crystal	space group	method	cell volume V [Å³]	number of atoms in the cell	volume per atom [Å³]
NaInOSe	#26	r2SCAN	184.6	8	23.07